First-principles data

orthorhombic BaSr₁₁Lu₂₄O₄₈ in Imm2; DFT-r2SCAN; conventional cell volume: 2379 Å³; number of formula units Z: 2